DFT results

Calculations on the 119Sn Mössbauer resonance in ordered BaMg2Sn1.5Ge0.5 (space group P-4m2) with DFT-r2SCAN yield a mean isomer shift against CaSnO3 or SnO2 of 1.94 mm/s. With DFT-r2SCAN, we obtain for the 119Sn Mössbauer resonance in PuSn2 (space group I41/amd) a mean isomer shift against CaSnO3 or SnO2 of 2.25 mm/s.